Computed values

[DFT-r2SCAN] Ca2Mg5Zn4 [Immm]: cell volume V (22 atoms) = 480.9 Å³
[PET-OMAD-S (machine-learned potential)] Au3CuSn4 [C2/m]: cell volume V (Z = 2) = 343.0 Å³
[DFT-r2SCAN] BaRhGa2 [Cmcm]: cell volume V = 369.8 Å³, number of formula units Z = 4, volume per atom = 23.11 Å³
[r2SCAN+rVV10] Sr4HfP4 [P-43n]: cell volume V (72 atoms) = 2070 Å³
[r2SCAN+U+rVV10] CrTiF8 [P-1]: cell volume V = 792.0 Å³, number of formula units Z = 6
[SevenNet-0 (machine-learned potential)] MgZnNi4O8 [I-4]: cell volume V (28 atoms) = 289.1 Å³, volume per atom = 10.33 Å³
[r2SCAN+rVV10] BiInTe2 [Fd-3m]: cell volume V (64 atoms) = 2101 Å³
[PET-MAD-S 1.6 (machine-learned potential)] KHBr2 [I4/mcm]: cell volume V (16 atoms) = 442.9 Å³, volume per atom = 27.68 Å³
[PET-OMat-S (machine-learned potential)] Sr3Zn6Sn3PbGe2 [Fmm2]: cell volume V = 1472 Å³, number of formula units Z = 4
[DFT-r2SCAN] Nb3GeN [Cmcm]: cell volume V (20 atoms) = 289.8 Å³, volume per atom = 14.49 Å³
[r2SCAN+rVV10] nitryl fluoride (NO2F) [P2_1/c]: cell volume V = 209.6 Å³, number of atoms in the cell = 16
[PET-MAD-S 1.6 (machine-learned potential)] Hf3Ti5Si8 [Pm]: cell volume V = 250.5 Å³, number of atoms in the cell = 16
[DFT-r2SCAN] Zn2GeS4 [I-42m]: cell volume V (14 atoms) = 297.1 Å³
[DFT-r2SCAN] radium azide (Ra(N3)2) [C2/m]: cell volume V (28 atoms) = 509.6 Å³
[CHGNet 0.3.0 (machine-learned potential)] Ge5Sn [I-4m2] (remark: doubtful: it relaxed to a cell whose proportions differ from the given one's by over 8%): cell volume V = 310.7 Å³, number of formula units Z = 2
[DFT-PBEsol] TiMoN2 [P-6m2]: cell volume V (4 atoms) = 38.59 Å³